{"formula": "C16H12Br2N4Zn", "sg": "P-1", "xc": "r²SCAN+rVV10", "H 1s electron count per atom (filled states)": 0.7, "occupied H 1s band centre relative to the VBM [eV]": -5.67, "Br 4p electron count per atom (filled states)": 5.7, "occupied Br 4p band centre relative to the VBM [eV]": -0.51}
{"formula": "a-Al0.37B0.33Si0.3O1.65", "xc": "r²SCAN", "remark": "a learned potential made the glass", "static relative permittivity ε_r": 4.757}
{"formula": "AlInScMg", "sg": "Pmmm", "xc": "PET-OMat-S (machine-learned potential)", "remark": "without LO-TO splitting", "highest optical phonon frequency at Γ [1/cm]": 281}
{"formula": "PuBaNa2Cl8", "sg": "P2/m", "xc": "r²SCAN+rVV10", "effective density of states at the valence band edge at 300 K [cm⁻³]": 1.6e+20, "energy offset ΔE to the next same-spin valence band [eV]": 0.10, "energy offset to the valence-band maximum of the other spin channel [eV]": 0.01}
{"formula": "Pt5Y3", "sg": "Cmmm", "xc": "r²SCAN", "width of the hyperbolic region [eV]": 0.00, "mean imaginary dielectric constant ε₂ due to interband transitions at wavelengths of 800 to 2500 nm": 38}
{"formula": "NbTlNa2O4", "sg": "I-42m", "case": "(001) plane strained biaxially by -1%", "xc": "r²SCAN+D3(BJ)", "lowest ω_opt(Γ) (< 0 if imaginary) [1/cm]": 29.87, "average electronic part of the relative permittivity": 3.685, "long-wavelength index of refraction (isotropic average)": 1.920, "double refraction (n_e − n_o)": -0.029}
{"formula": "AmNiEuSbO6", "sg": "F-43m", "xc": "HSE", "calculated E_g (one spin channel) [eV]": 4.00}
{"formula": "tetragonal SiS2", "sg": "I-42d", "case": "Pd_Si defect", "xc": "r²SCAN, against HSE06's band edges", "E_C − E_D [eV]": 3.53, "defect acceptor level above the valence band edge [eV]": 1.66, "trap depth of the deepest defect level, relative to the nearest band edge [eV]": 1.66}
{"formula": "NbMnS4", "sg": "C2/m", "xc": "r²SCAN+rVV10", "ε_2^inter(0.5 eV)": 15, "ε_2^inter(0.75 eV)": 13, "ε_2^inter(1 eV)": 7.8, "ε_2^inter(1.25 eV)": 6.6, "ε_2^inter(1.5 eV)": 7.8, "ε_2^inter(2 eV)": 13}
{"formula": "C5H9N2O4P", "sg": "P21", "xc": "r²SCAN+rVV10", "mean Bader effective charge Q_B of C [e]": 0.31, "mean Bader effective charge Q_B of H [e]": 0.37, "mean Bader effective charge Q_B of P [e]": 3.88, "mean Bader effective charge Q_B of O [e]": -1.52, "mean Bader effective charge Q_B of N [e]": -1.36}
{"formula": "wurtzite ZnTe", "sg": "P63mc", "xc": "r²SCAN", "maximum directional lattice thermal conductivity at 300 K from the Boltzmann transport equation with r2SCAN [W/m·K]": 16.15}
{"formula": "CaVP4O12", "sg": "C2/c", "xc": "r²SCAN+U", "mean on-site force constant Φ_ii of Ca [N/m]": 145, "mean on-site force constant Φ_ii of V [N/m]": 231, "mean on-site force constant Φ_ii of P [N/m]": 1040, "mean on-site force constant Φ_ii of O [N/m]": 394}
{"formula": "Sn3PdSr", "sg": "I4mm", "xc": "PBEsol+SOC", "TCR at 300 K [% per K]": 0.34, "77 K resistivity [μΩ-cm]": 5.0, "8 nm wire resistivity at 300 K along the best of three axes [μΩ-cm]": 41, "electronic mean free path λ at T = 300 K weighted by contribution to the current [nm]": 9.1, "Drude momentum relaxation time at 300 K [fs]": 11, "κ_el at 300 K from the Wiedemann–Franz relation [W/m·K]": 31}
{"formula": "monoclinic WO3", "sg": "P21/c", "case": "electrons", "xc": "r²SCAN+SOC", "S at carrier concentration 1e+18 cm⁻³ and T = 900 K [μV/K]": -651, "S at carrier concentration 1e+19 cm⁻³ and T = 900 K [μV/K]": -452, "S at carrier concentration 1e+20 cm⁻³ and T = 900 K [μV/K]": -256, "S at carrier concentration 1e+21 cm⁻³ and T = 900 K [μV/K]": -87}
{"formula": "tetragonal ZrO2", "case": "(100) in-plane biaxial strain of +2%, no out-of-plane cell relaxation", "xc": "G0W0+BSE", "E_b (lowest direct exciton) [eV]": 0.375, "photon energy of the first optically allowed exciton resonance [eV]": 5.295, "n(589 nm) with excitonic effects": 2.341, "lab value": "ZrO2 (tetragonal, P42/nmc): refractive index = 2.05 (film, visible region, approximate)"}
{"formula": "Co2CuCsCl8", "sg": "R-3", "xc": "r²SCAN+U+rVV10", "mean Bader effective charge Q_B of Cs [e]": 0.88, "mean Bader effective charge Q_B of Cu [e]": 1.13, "mean Bader effective charge Q_B of Co [e]": 1.23, "mean Bader effective charge Q_B of Cl [e]": -0.56}